DFT results

Task: estimate the r²SCAN result for Sr2RuIrO6 (R-3).
Answer: distance to the convex hull 26 meV/atom, cohesive energy (E_coh) 5.33 eV per atom, calculated density 7.68 g/cm³ and formation energy per atom including spin-orbit coupling -1.940 eV per atom